Calculations on a sheet of Ni3GaTe2 (two layers, turned 180°, Te over Ni) with PBEsol+DMFT yield an electronic heat capacity coefficient γ of 10.380 mJ/(mol K²).

With PBEsol+DMFT, we obtain for PtMoO4 (P-1, #2) an electronic heat capacity coefficient γ of 4.896 mJ/(mol K²).

Calculations on Ru4IrCoSi2 (P-4m2) with PBEsol+DMFT yield an electronic heat capacity coefficient γ of 43.032 mJ/(mol K²).

With PBEsol+DMFT, we obtain for Mn2Zr2CGe2 (I4/mmm, #139) an electronic heat capacity coefficient γ of 55.377 mJ/(mol K²).

With PBEsol+DMFT, we obtain for NbVAl6 (P4/mmm, #123) an electronic heat capacity coefficient γ of 4.448 mJ/(mol K²).

Calculations on Ti3Co2Au3 (P-62m) with PBEsol+DMFT yield an electronic heat capacity coefficient γ of 20.136 mJ/(mol K²).

With PBEsol+DMFT, we obtain for Ti3Al (P6_3/mmc, #194) an electronic heat capacity coefficient γ of 7.792 mJ/(mol K²).

Calculations on ScRhSn (Pnma, #62) with PBEsol+DMFT yield an electronic heat capacity coefficient γ of 2.442 mJ/(mol K²).

With PBEsol+DMFT, we obtain for HfV2WN2 (110) (P4mm, #99) (4.3 Å slab) an electronic heat capacity coefficient γ of 35.934 mJ/(mol K²).

Calculations on Ta10VMo (I4/mmm) with PBEsol+DMFT yield an electronic heat capacity coefficient γ of 40.51 mJ/(mol K²).

With PBEsol+DMFT, we obtain for Ta3Ti3Ir2 (R32) an electronic heat capacity coefficient γ of 13.032 mJ/(mol K²).

Calculations on NbCoNiAl (F-43m) (-1% biaxial strain in the (001) plane) with PBEsol+DMFT yield an electronic heat capacity coefficient γ of 17.788 mJ/(mol K²).

With PBEsol+DMFT, we obtain for TiRhPtPd (P-1, #2) an electronic heat capacity coefficient γ of 9.080 mJ/(mol K²).

With PBEsol+DMFT, we obtain for Pt5Ni7 (Pmmm) an electronic heat capacity coefficient γ of 119.48 mJ/(mol K²).

Calculations on Ni3AgN (Pm-3m, #221) (ε_biax = +1.5% in the (001) plane) with PBEsol+DMFT yield an electronic heat capacity coefficient γ of 29.565 mJ/(mol K²).

Calculations on RuIrO4 (Pmn2_1, #31) with PBEsol+DMFT yield an electronic heat capacity coefficient γ of 11.616 mJ/(mol K²).

With PBEsol+DMFT, we obtain for tetragonal SrRuO3 (I4/mcm, #140) (ε_biax = -0.5% in the (110) plane) an electronic heat capacity coefficient γ of 37.440 mJ/(mol K²). Experiment gives unstrained SrRuO3 (Pnma) a Sommerfeld coefficient of 33 mJ/(mol K²).

Calculations on MoWCoNi4Cu (I4mm, #107) with PBEsol+DMFT yield an electronic heat capacity coefficient γ of 52.072 mJ/(mol K²).

Calculations on Y2CoIr2Ni (C2/m, #12) with PBEsol+DMFT yield an electronic heat capacity coefficient γ of 17.454 mJ/(mol K²).

With PBEsol+DMFT, we obtain for the (110) surface of Ti2NbCN2 (I4mm) (4.3 Å film) an electronic heat capacity coefficient γ of 5.556 mJ/(mol K²).

Calculations on HfMoGe4 (C2/m, #12) with PBEsol+DMFT yield an electronic heat capacity coefficient γ of 4.356 mJ/(mol K²).

Calculations on W5Co (Cmmm, #65) (-1.5% uniaxial strain parallel to [100]) with PBEsol+DMFT yield an electronic heat capacity coefficient γ of 40.068 mJ/(mol K²).

Calculations on VTe2 (R3m, #160) (P = 1 GPa) with PBEsol+DMFT yield an electronic heat capacity coefficient γ of 17.493 mJ/(mol K²).

With PBEsol+DMFT, we obtain for VNiPtSi3 (I2_12_12_1, #24) an electronic heat capacity coefficient γ of 13.260 mJ/(mol K²).

With PBEsol+DMFT, we obtain for YNbAsO (100) (P4/nmm, #129) (3.9 Å slab) an electronic heat capacity coefficient γ of 6.104 mJ/(mol K²).

With PBEsol+DMFT, we obtain for Co6LiZnGa4 (I4/mmm, #139) an electronic heat capacity coefficient γ of 20.35 mJ/(mol K²).

With PBEsol+DMFT, we obtain for Ta2W2Ru (Fmmm, #69) an electronic heat capacity coefficient γ of 9.165 mJ/(mol K²).

Calculations on V2FeCo3 (C2, #5) (ε_biax = +3% in the (001) plane) with PBEsol+DMFT yield an electronic heat capacity coefficient γ of 62.16 mJ/(mol K²).

With PBEsol+DMFT, we obtain for RhNiP (F-43m, #216) (keeping the CuNiP lattice) an electronic heat capacity coefficient γ of 3.708 mJ/(mol K²).

Calculations on Sr2NiO3Cl (100) (P4/nmm, #129) (9.5 Å slab) with PBEsol+DMFT yield an electronic heat capacity coefficient γ of 15.498 mJ/(mol K²).

With PBEsol+DMFT, we obtain for V5Co8 (10-11) (R-3m, #166) (3.9 Å slab) an electronic heat capacity coefficient γ of 152.0 mJ/(mol K²).

With PBEsol+DMFT, we obtain for Co2Ni5Ir (I4/mmm, #139) an electronic heat capacity coefficient γ of 127.68 mJ/(mol K²).